Calculations on Sc3TiNi2 in P4/mmm with HSE06 yield a unit-cell volume (Z = 1) of 103.9 Å³.
With r²SCAN, we obtain for tetragonal MnSi2 in I4/mmm a unit-cell volume of 69.78 Å³ and a number of atoms in the cell of 6.
Calculations on Ca2AgAu in Pmc21 with r²SCAN yield a unit-cell volume of 206.6 Å³, a number of atoms in the cell of 8 and a volume per atom of 25.82 Å³.
Calculations on NbRu3RhAl3 in Amm2 with r²SCAN yield a unit-cell volume of 222.5 Å³ and a number of formula units Z of 2.